First-principles data

Ba12FeSi3S20 (Pm), at 600 K
functional: r²SCAN+rVV10
a-axis phonon thermal conductivity κph: 0.61 W m⁻¹ K⁻¹
κL,b: 0.67 W m⁻¹ K⁻¹
lattice part of the thermal conductivity along c: 0.58 W m⁻¹ K⁻¹

stannite Cu2CdSiTe4 (I-42m), at 600 K
functional: r²SCAN+rVV10
lattice contribution to the thermal conductivity: 2.2 W m⁻¹ K⁻¹
kL (no isotope scattering): 2.2 W m⁻¹ K⁻¹
phonon thermal conductivity for a grain size of 100 nm: 1.4 W m⁻¹ K⁻¹
lattice contribution to the thermal diffusivity: 1.5 mm²/s
isochoric heat capacity per unit volume: 1.48 MJ/(m³ K)
heat-capacity-weighted anharmonic linewidth (% of frequency): 4.2

orthorhombic Mg2AlTaN4 (Pmn21), temperature: 300 K
functional: r2SCAN
lattice contribution to the thermal conductivity: 48 W m⁻¹ K⁻¹
kL (no isotope scattering): 49 W m⁻¹ K⁻¹
phonon thermal conductivity for a grain size of 100 nm: 15 W m⁻¹ K⁻¹
lattice contribution to the thermal diffusivity: 21 mm²/s
isochoric heat capacity per unit volume: 2.31 MJ/(m³ K)
heat-capacity-weighted anharmonic linewidth (% of frequency): 0.45

hetaerolite (ZnMn2O4), temperature: 600 K
functional: r²SCAN+U
a-axis phonon thermal conductivity κph: 10 W m⁻¹ K⁻¹
κL,b: 10 W m⁻¹ K⁻¹
lattice part of the thermal conductivity along c: 5.7 W m⁻¹ K⁻¹

trigonal NiRhAsO6 (P-31c), temperature: 600 K
functional: r²SCAN+U
lattice contribution to the thermal conductivity: 6.4 W m⁻¹ K⁻¹
kL (no isotope scattering): 6.4 W m⁻¹ K⁻¹
phonon thermal conductivity for a grain size of 100 nm: 4.8 W m⁻¹ K⁻¹
lattice contribution to the thermal diffusivity: 1.7 mm²/s
isochoric heat capacity per unit volume: 3.74 MJ/(m³ K)
heat-capacity-weighted anharmonic linewidth (% of frequency): 2.9

W7MoSe16 (P-6m2), at 300 K
functional: r²SCAN+rVV10
lattice contribution to the thermal conductivity: 32 W m⁻¹ K⁻¹
kL (no isotope scattering): 34 W m⁻¹ K⁻¹
phonon thermal conductivity for a grain size of 100 nm: 12 W m⁻¹ K⁻¹
lattice contribution to the thermal diffusivity: 17 mm²/s
isochoric heat capacity per unit volume: 1.85 MJ/(m³ K)
heat-capacity-weighted anharmonic linewidth (% of frequency): 0.22

rhombohedral KSmS2 (R-3m), temperature: 300 K
functional: r²SCAN+rVV10
lattice contribution to the thermal conductivity: 4.7 W m⁻¹ K⁻¹
kL (no isotope scattering): 4.8 W m⁻¹ K⁻¹
phonon thermal conductivity for a grain size of 100 nm: 3.3 W m⁻¹ K⁻¹
lattice contribution to the thermal diffusivity: 3.2 mm²/s
isochoric heat capacity per unit volume: 1.46 MJ/(m³ K)
heat-capacity-weighted anharmonic linewidth (% of frequency): 1.4

tetragonal Hf3Ge (P42/n), temperature: 300 K
functional: r2SCAN
remark: metallic, and in good metals electrons carry most of the heat; the lattice part leaves out scattering by electrons, so may be too high
lattice contribution to the thermal conductivity: 2.4 W m⁻¹ K⁻¹
kL (no isotope scattering): 2.4 W m⁻¹ K⁻¹
phonon thermal conductivity for a grain size of 100 nm: 1.7 W m⁻¹ K⁻¹
lattice contribution to the thermal diffusivity: 1.2 mm²/s
isochoric heat capacity per unit volume: 1.97 MJ/(m³ K)
heat-capacity-weighted anharmonic linewidth (% of frequency): 0.98

monoclinic CsGaS3 (P21/c), temperature: 300 K
functional: r²SCAN+rVV10
lattice contribution to the thermal conductivity: 0.57 W m⁻¹ K⁻¹
kL (no isotope scattering): 0.58 W m⁻¹ K⁻¹
phonon thermal conductivity for a grain size of 100 nm: 0.51 W m⁻¹ K⁻¹
lattice contribution to the thermal diffusivity: 0.43 mm²/s
isochoric heat capacity per unit volume: 1.33 MJ/(m³ K)
heat-capacity-weighted anharmonic linewidth (% of frequency): 3.9

ZrAl3-type Pd3In, temperature: 600 K
functional: r2SCAN
remark: metallic, and in good metals electrons carry most of the heat; by r2SCAN, their part is 85 W/(m K) at 300 K; the lattice part leaves out scattering by electrons, so may be too high
a-axis phonon thermal conductivity κph: 2.5 W m⁻¹ K⁻¹
κL,b: 2.5 W m⁻¹ K⁻¹
lattice part of the thermal conductivity along c: 3.0 W m⁻¹ K⁻¹

trigonal YHfSbO6 (P-31c), temperature: 300 K
functional: r2SCAN
a-axis phonon thermal conductivity κph: 9.4 W m⁻¹ K⁻¹
κL,b: 9.4 W m⁻¹ K⁻¹
lattice part of the thermal conductivity along c: 6.9 W m⁻¹ K⁻¹

antiperovskite Sr3SbN (Pm-3m), at 300 K
functional: r²SCAN+rVV10
lattice contribution to the thermal conductivity: 2.8 W m⁻¹ K⁻¹
kL (no isotope scattering): 2.8 W m⁻¹ K⁻¹
phonon thermal conductivity for a grain size of 100 nm: 2.4 W m⁻¹ K⁻¹
lattice contribution to the thermal diffusivity: 1.9 mm²/s
isochoric heat capacity per unit volume: 1.42 MJ/(m³ K)
heat-capacity-weighted anharmonic linewidth (% of frequency): 3.4

orthorhombic MnV2O5 (Cmcm), temperature: 300 K
functional: r²SCAN+U
a-axis phonon thermal conductivity κph: 9.9 W m⁻¹ K⁻¹
κL,b: 9.7 W m⁻¹ K⁻¹
lattice part of the thermal conductivity along c: 10 W m⁻¹ K⁻¹

tetragonal Nb2FePtSn2 (I-42d), temperature: 600 K
functional: r2SCAN
lattice contribution to the thermal conductivity: 4.8 W m⁻¹ K⁻¹
kL (no isotope scattering): 4.8 W m⁻¹ K⁻¹
phonon thermal conductivity for a grain size of 100 nm: 3.3 W m⁻¹ K⁻¹
lattice contribution to the thermal diffusivity: 2.2 mm²/s
isochoric heat capacity per unit volume: 2.15 MJ/(m³ K)
heat-capacity-weighted anharmonic linewidth (% of frequency): 1.3

monoclinic SnSi2S6 (C2/c), temperature: 300 K
functional: r2SCAN
lattice contribution to the thermal conductivity: 2.7 W m⁻¹ K⁻¹
kL (no isotope scattering): 2.7 W m⁻¹ K⁻¹
phonon thermal conductivity for a grain size of 100 nm: 1.7 W m⁻¹ K⁻¹
lattice contribution to the thermal diffusivity: 1.8 mm²/s
isochoric heat capacity per unit volume: 1.46 MJ/(m³ K)
heat-capacity-weighted anharmonic linewidth (% of frequency): 1.4

tetragonal CaSmCuO3Cl (P4/nmm), temperature: 300 K
functional: r2SCAN
lattice contribution to the thermal conductivity: 3.2 W m⁻¹ K⁻¹
kL (no isotope scattering): 3.2 W m⁻¹ K⁻¹
phonon thermal conductivity for a grain size of 100 nm: 2.8 W m⁻¹ K⁻¹
lattice contribution to the thermal diffusivity: 1.3 mm²/s
isochoric heat capacity per unit volume: 2.43 MJ/(m³ K)
heat-capacity-weighted anharmonic linewidth (% of frequency): 4.2